First-principles data

PBEsol run on NaSnAs in P6_3mc finished: entropy at 298.15 K = 126.75 J/(mol K)
PBEsol, harmonic run on SrPt3P in P4mm finished: ratio of the lowest phonon gap's upper edge to its lower (1 if there is no gap) by PBEsol = 1.58, zero-point energy by PBEsol = 28.2 meV per atom, vibrational entropy at 298 K by PBEsol = 190.0 J/(mol K)
PBEsol, harmonic run on CaPtGe in I41md finished: ratio of the lowest phonon gap's upper edge to its lower (1 if there is no gap) by PBEsol = 1.3, zero-point energy by PBEsol = 25.6 meV per atom, vibrational entropy at 298 K by PBEsol = 118.2 J/(mol K)
PBEsol run on ordered Al0.75Ga0.25As in P-43m finished: mean linear thermal expansion coefficient at 300 K = 4.405 10⁻⁶/K, mean Grüneisen parameter at 300 K = 0.583, heat capacity at constant pressure at 300 K = 44.84 J/(mol K), entropy at 298.15 K = 58.08 J/(mol K)